DFT results

Compound	Symmetry	System	Functional	Remark	Total energy with respect to the P2/m-ordered phase [meV/atom]
BaSrCdLaTe4	Imma	Imma order with 100% unlike pairs	SG4	doubtful: it includes the strain energy of another functional's geometry	9.183